Simulation summary

[r²SCAN] Ca2ZrPt3Ge4 (P-4m2): σ_abs/V for a small spherical nanoparticle in water at λ = 400–700 nm = 20 μm²/μm³, σ_abs/V for a small spherical nanoparticle in water at λ = 700–1350 nm = 6.7 μm²/μm³
[GGA-PBEsol] Ta3W2Ru (P3m1): N(E) within ~0.2 eV of E_F = 0.505 states/eV per atom, Voigt–Reuss–Hill shear modulus = 116.9 GPa, modulus of elasticity (Hill average) = 306.1 GPa, C11 = 412.1 GPa, C12 = 188.4 GPa, C13 = 193.6 GPa